hexagonal gadolinium manganese carbide Gd3Mn2C6 in P6_3/m by r2SCAN => unit cell volume (22 atoms) 290.6 Å³
hexagonal scandium niobium nitride ScNbN2 in P6_3/mmc by r2SCAN => unit cell volume 86.40 Å³, number of atoms in the cell 8
perovskite YGaO3 in Pnma by HSE06 => unit cell volume (20 atoms) 218.8 Å³
orthorhombic niobium palladium silicide Nb3Pd4Si4 in Immm by PET-OMat-S (machine-learned potential) => unit cell volume 341.6 Å³, number of formula units Z 2
hexagonal close-packed barium metal by MS-PBEl => unit cell volume 136.8 Å³, number of atoms in the cell 2
rhombohedral nickel titanium chloride NiTiCl6 in R-3 by r2SCAN+U => unit cell volume (hexagonal axes, Z = 3) 515.0 Å³
monoclinic Ba2SrCdFe2O6 in C2/m by PBE => unit cell volume (24 atoms) 378.8 Å³
PbBi in P-6m2 by PET-MAD-S 1.6 (machine-learned potential) => unit cell volume 63.36 Å³, number of formula units Z 1
rhombohedral PbCdSeTe in R3m by rev-vdW-DF2 => unit cell volume (hexagonal axes) 353.0 Å³, number of formula units Z 3, volume per atom 29.41 Å³
trigonal Pb3ZnS2Se2 in P3m1 by MACE-MPA-0 (machine-learned potential) => unit cell volume (Z = 1) 261.5 Å³
orthorhombic Ti-Rh-Al compound TiRhAl4 in Cmmm by PBEsol => unit cell volume (Z = 2) 217.1 Å³, volume per atom 18.10 Å³
Sr2MnFeO6 in P4/mmm by PET-OMat-S (machine-learned potential) => unit cell volume (10 atoms) 118.1 Å³